DFT results

Compound  Space group  System  Method  Remark  Result
BeZnSi2As4  I-4  interstitial H  r²SCAN with HSE06 band edges  -  transition level above valence band (+1/-1) 0.82 eV; transition level below conduction band (+1/-1) 0.94 eV
Si  -  complex formed by a substitutional Pt impurity and a H interstitial  r2SCAN  at or just beyond a band edge in HSE06  transition level above valence band (-1/-2) 1.00 eV
scheelite-type HfGeO₄  -  Ge on the Hf site  HSE06  -  transition level above valence band (+4/+2) 0.96 eV; transition level below conduction band (+4/+2) 5.28 eV; transition level above valence band (+2/0) 0.99 eV; transition level below conduction band (+2/0) 5.25 eV; transition level above valence band (0/-2) 3.72 eV; transition level below conduction band (0/-2) 2.53 eV
ZnAlPSe  R3m  Al on Zn's site  r²SCAN with HSE06 band edges  further charges may be stable  transition level above valence band (+1/-1) 2.84 eV; transition level below conduction band (+1/-1) 0.07 eV
Mg4P6N12S  I-43m  F on S's site  DD-RSH-CAM  -  transition level above valence band (-2/-3) 7.48 eV; transition level below conduction band (-2/-3) 0.08 eV
Ga4AsP3  P-43m  Si on Ga's site  r²SCAN with HSE06 band edges  -  transition level above valence band (+1/0) 1.91 eV; transition level below conduction band (+1/0) 0.03 eV
polar orthorhombic HfO₂  Pca2₁, No. 29  complex formed by a substitutional Sr impurity at the Hf site and a substitutional Ta impurity at the Hf site  HSE06  some electrons of Sr_Hf–Ta_Hf(-4) may be the host's own  transition level above valence band (-2/-4) 5.44 eV; transition level below conduction band (-2/-4) 0.64 eV
ordered Hf₀.₅Zr₀.₅O₂  Pc, No. 7  complex formed by a substitutional La impurity at the Hf site and a substitutional W impurity at the Hf site, chemically ordered alloy  PBE0  -  transition level above valence band (+2/+1) 0.86 eV; transition level above valence band (+1/0) 3.62 eV; transition level above valence band (0/-1) 4.08 eV; transition level above valence band (-1/-2) 5.19 eV
fluorite CaF₂  -  substitutional La impurity at the Ca site  PBE0  the host may rearrange around La_Ca(-1)  transition level above valence band (0/-1) 9.18 eV
Cd1 Cu2 Ge1 Te4  I4̄2m, No. 121  Ge on the Cu site  HSE06  further charges may be stable  transition level above valence band (+1/0) 0.67 eV; transition level below conduction band (+1/0) 0.02 eV
O9 Ta2 Te2  P2₁/c, No. 14  substitutional vanadium impurity at the Ta site, 4e (0.37, 0.0, 0.6)  r²SCAN with HSE06 band edges  -  transition level above valence band (+1/0) 0.97 eV; transition level below conduction band (+1/0) 3.71 eV; transition level above valence band (0/-1) 2.81 eV; transition level below conduction band (0/-1) 1.86 eV
a-Si₄₀N₄₀O₂₀ (at.%)  -  Si on the O site, averaged over sites  HSE06  this method failed its lab check in oxides; a learned potential made the glass  transition level above valence band (-1/-2) 3.52 eV; transition level below conduction band (-1/-2) 1.16 eV; transition level above valence band (+2/0) 1.79 eV; transition level below conduction band (+2/0) 2.90 eV; transition level above valence band (0/-2) 3.47 eV; transition level below conduction band (0/-2) 1.22 eV
Ba2 Bi1 O6 Ta1  C2/m, No. 12  substitutional Ti impurity at the Ta site  HSE06  The perfect crystal gains by a distortion that a defect or a carrier set off in another calculation, so it is probably unstable at 0 K, and these numbers are for the undistorted form  transition level above valence band (-1/-2) 2.83 eV; transition level below conduction band (-1/-2) 0.71 eV
ε-Bi₂O₃  -  substitutional Cl impurity at the O site, 8e (0.13, 0.06, 0.83)  r²SCAN with HSE06 band edges  -  transition level above valence band (+1/0) 2.45 eV; transition level below conduction band (+1/0) 0.82 eV
AgCu3O2  R-3m  N on O's site  HSE06  further charges may be stable  transition level above valence band (0/-1) 0.64 eV; transition level below conduction band (0/-1) 1.31 eV
4H-SiC  -  complex formed by a substitutional As impurity at the Si site and a substitutional B impurity at the C site  HSE06  -  transition level above valence band (+1/0) 0.08 eV; transition level below conduction band (+1/0) 3.06 eV